| Crystal | Symmetry | Theory | Minimum Cu–Zn interatomic distance [Å] | Minimum Pd–Zn interatomic distance [Å] | Minimum Ba–Zn interatomic distance [Å] |
|---|---|---|---|---|---|
| Ba2PdCuZn6 | Fm-3m | DFT (r2SCAN) | 2.37 | 2.46 | 3.42 |